| compound | space group | method | result |
|---|---|---|---|
| Ca1 Ni2 Sm2 | R-3m, No. 166 | r²SCAN | highest Γ-point phonon frequency without LO–TO splitting 287 cm-1; min. optical phonon freq. 52 cm-1; frequency ω for in-phase motion of calcium and its periodic copies 75 cm-1 |
| O8 Sn3 Ti1 | Immm, No. 71 | r²SCAN | vibrational free energy at 50 K 71 meV/atom; vibrational free energy at 100 K 70 meV/atom; vibrational free energy at 200 K 63 meV/atom; vibrational free energy at 298 K 49 meV/atom; vibrational free energy at 600 K -30 meV/atom; vibrational free energy at 1000 K -190 meV/atom |